Computed values

Q: What does LDA give for rhombohedral Tl2MgO2 (#166)?
A: The cell volume (hexagonal axes) is 237.2 Å³ and the number of formula units Z is 3.

Task: estimate the r2SCAN result for Cu6Be2Si3 (Ibam).
Answer: volume of the conventional unit cell (44 atoms) 509.1 Å³ and volume per atom 11.57 Å³

Q: What does AM05 give for gamma-TeO2?
A: The volume of the conventional unit cell is 190.4 Å³ and the number of formula units Z is 4.

Q: What does r2SCAN give for orthorhombic ThSc2EuO6 (#26)?
A: The unit cell volume is 263.6 Å³, the number of atoms in the cell is 20 and the volume per atom is 13.18 Å³.

Task: estimate the PBE result for cubic Si3Ge5 (#215).
Answer: cell volume 180.2 Å³ and number of atoms in the cell 8

Task: estimate the r²SCAN+rVV10 result for Gd2H2ICl3 (P3m1).
Answer: unit cell volume (8 atoms) 173.8 Å³

Task: estimate the MS2 result for t-Na3SbS4.
Answer: cell volume 368.6 Å³ and number of atoms in the cell 16

Q: What does HSE12 give for monoclinic Ni5PtPdCo2 (#8) (remark: doubtful: the cell isn't fully relaxed)?
A: The unit-cell volume (Z = 2) is 233.9 Å³.

Q: What does r²SCAN+D3 give for rhombohedral Nb2BS2 (#166)?
A: The unit cell volume (hexagonal axes) is 238.8 Å³ and the number of atoms in the cell is 15.

Q: What does r²SCAN+U give for Rb4AgPu3O12 (I4/m)?
A: The unit cell volume (Z = 2) is 645.6 Å³ and the volume per atom is 16.14 Å³.

Task: estimate the r2SCAN result for cubic FeMn2Ge (#216) (remark: doubtful: the run may have ended in a false, metastable or unconverged electronic or spin state).
Answer: volume of the conventional unit cell 202.0 Å³ and number of atoms in the cell 16

Q: What does PET-OMat-S (machine-learned potential) give for orthorhombic Ti3HfN4 (#65)?
A: The conventional cell volume is 163.0 Å³ and the number of atoms in the cell is 16.

Q: What does PET-MAD-S 1.6 (machine-learned potential) give for orthorhombic Sn4Pt (#68)?
A: The conventional cell volume (Z = 4) is 480.5 Å³.

Q: What does r2SCAN give for monoclinic K2NbO4H (#8)?
A: The unit cell volume (Z = 2) is 215.0 Å³ and the volume per atom is 13.44 Å³.

Q: What does mBEEF give for trigonal Al3InP3As (#156)?
A: The volume of the unit cell is 178.1 Å³ and the number of atoms in the cell is 8.

Task: estimate the r2SCAN result for tetragonal Au2USi2 (#139).
Answer: unit cell volume 187.5 Å³, number of atoms in the cell 10 and volume per atom 18.75 Å³